DFT results

We ran EAM (force field) on AlPtMg2 (#194) and found that its cell volume is 160.6 Å³ and its number of atoms in the cell is 8. When LuSeF (P4/nmm) is calculated with PET-MAD-S 1.6 (machine-learned potential), the unit cell volume is 101.5 Å³ and the number of atoms in the cell is 6. We ran r2SCAN on Bi3Ba5O11 (#38) and found that its unit cell volume (Z = 2) is 701.9 Å³. We ran PBEsol on Zr2SeS2 (#12) and found that its volume of the conventional unit cell (Z = 4) is 411.0 Å³ and its volume per atom is 20.55 Å³. When rock-salt lutetium nitride is calculated with PBEsol, the unit cell volume is 103.7 Å³ and the number of formula units Z is 4. When Hg3OI (#12) is calculated with r2SCAN+rVV10, the volume of the conventional unit cell (Z = 4) is 566.0 Å³. When PbSiC3 (#166) is calculated with rVV10, the conventional cell volume (hexagonal axes) is 475.5 Å³ and the number of atoms in the cell is 30. We ran PET-MAD-S 1.6 (machine-learned potential) on cubic cesium cadmium chloride and found that its unit cell volume (Z = 1) is 145.1 Å³. When PbGePAs (R3m) is calculated with LDA, the volume of the conventional unit cell (hexagonal axes, 12 atoms) is 338.6 Å³. We ran r2SCAN on Sn3HgCs2Se8 (#19) and found that its unit cell volume (Z = 4) is 1982 Å³ and its volume per atom is 35.39 Å³. We ran PET-OMat-S (machine-learned potential) on orthorhombic platinum silicide (#62) and found that its volume of the conventional unit cell is 122.5 Å³ and its number of formula units Z is 4. We ran r2SCAN on SiGe (#6) and found that its cell volume is 171.1 Å³, its number of formula units Z is 4 and its volume per atom is 21.39 Å³. We ran r2SCAN on BiSn3 (#122) and found that its unit cell volume (16 atoms) is 466.8 Å³. We ran LDA on CdBeSSe (#25) and found that its volume of the unit cell is 79.06 Å³, its number of formula units Z is 1 and its volume per atom is 19.76 Å³. We ran r2SCAN on Cu2PdCo5 (#160) and found that its cell volume (hexagonal axes, Z = 3) is 278.2 Å³. When InAu2Ag6 (#71) is calculated with r2SCAN, the volume of the conventional unit cell is 319.8 Å³ and the number of atoms in the cell is 18.